r2SCAN meta-GGA run on CaYGa (space group P63/mmc, No. 194) finished: plasmonic quality factor −ε1/ε2 at 633 nm = 0.07, αs (opaque sample) = 46 %, daylight transmission at 10 nm thickness = 30 %, width of the hyperbolic frequency range = 0.00 eV, average interband dielectric loss factor ε″ over the 800–2500 nm band = 27